Calculated properties

compound & space group & functional & specific heat (300 K) [J g⁻¹ K⁻¹] \\
\hline
T′-La2CuO4 & I4/mmm & DFT (r2SCAN) & 0.376 \\